Calculated properties

Crystal  Symmetry  System  Theory  Result
KErO2  R-3m  interstitial O  r²SCAN with HSE06 band edges  ZPL energy for hole capture by the -1 charge state 3.23 eV; relaxation energy for hole capture in charge state -1 2.58 eV
In4AlP4Sb  Cm  (11-20) surface, 8.4 Å film  HSE  surface ionization potential 5.40 eV
Se5S3  P1  -  OFR2  directionally averaged hole effective mass (harmonic mean) 0.867 m₀
Cm AlGa3N4(010) [wurtzite (11-20)] on R-3c Ga2O3(01-12)  -  -  r²SCAN+rVV10 with HSE06 band edges  E_v(AlGa3N4) - E_v(Ga2O3) 1.19 eV; E_c(AlGa3N4) - E_c(Ga2O3) 0.29 eV
CdSb-type ZnAs  -  temperature: 900, bands: hse06, carriers: holes, doping: 19  AMSET without the carriers' screening of phonons (r²SCAN's bands fitted to HSE06's, with spin-orbit coupling)  Seebeck coefficient calculated with AMSET at 900 K and a hole concentration of 10¹⁹ cm⁻³ 369 uV/K; maximum p-type power factor at 900 K from AMSET 32.7 μW/(cm K²); peak thermoelectric power factor (PF) for holes along the most favorable axis calculated with AMSET at 900 K 41.0 μW/(cm K²); ratio of the maximum p-type power factor along the best axis to the worst-axis power factor at the same carrier concentration (AMSET, 900 K) 1.7; figure of merit zT at 900 K and optimal hole doping, using an assumed value of κ_l 1.40
MoAu5  P2/m  -  EAM (force field)  incompressibility 157 GPa
P21/m V2O5(001) on Cmcm Al2TiO5(010)  -  -  r²SCAN+rVV10  interface separation energy 0.247 J/m^2; shortest interfacial contact distance 2.05 angstrom; interfacial dipole energy -0.681 eV
C17H16O3S  P-1  -  r²SCAN+rVV10  ΔE(VB1–VB2) 0.39 eV